DFT results

With optB86b-vdW, we obtain for TlF (Fm-3m) a total spin moment per formula unit of 0.00 μB.

With PBEsol+U+SOC, we obtain for KMnSb (P4/nmm, #129) a net moment per formula unit of 0.00 μB.

With r2SCAN+U, we obtain for CrWCl6 (P312, #149) (remark: the magnetic order is undecided) a net moment m per formula unit of 6.0 μB.

With r²SCAN, we obtain for NaMgF3 (Pnma) a total magnetic moment of 0.00 μB per formula unit.

With r²SCAN, we obtain for Rb2Cd(CO3)2 (R-3m, #166) a total spin moment of 0.00 μB per formula unit.

With rev-vdW-DF2, we obtain for InMoS3 (P312) a total spin moment of 0.00 μB/formula unit.

Calculations on AgTe2 (Pa-3, #205) with r²SCAN yield a net moment of 0.00 μB/formula unit.

With r2SCAN+rVV10, we obtain for GdBi30CrSe40S8 (P1, #1) (remark: the magnetic order is undecided) a total moment μ_tot of 4.0 μB per formula unit.

Calculations on Ni3Cu (Pmmn) with PBEsol yield a net magnetic moment of 1.43 μB per formula unit.

With PBEsol, we obtain for Sc10Zr5Ru10Ag9Si (I4) a net moment per formula unit of 0.00 μB.

Calculations on Ti3Ru4Ni2Al3 (P-3m1) with r²SCAN (remark: another spin order may be lower) yield a total spin moment per formula unit of 1.02 μB.

Calculations on MgZn3O4 (Pmn21, #31) with r2SCAN+rVV10 yield a magnetic moment per formula unit of 0.00 μB.

Calculations on ScRh5Al7 (Imm2, #44) with PBEsol yield a magnetic moment of 0.00 μB per formula unit.

Calculations on Eu6Pd6P17 (I-43m, #217) with PBE+U (remark: another spin order may be lower) yield a net moment m per formula unit of 40.98 μB.

Calculations on La3Ag4Zn2As6 (P31m, #157) with r²SCAN yield a magnetic moment of 0.00 μB per formula unit.

With r2SCAN+rVV10, we obtain for TlAuS2 (P2/c, #13) a total magnetic moment of 0.00 μB/formula unit.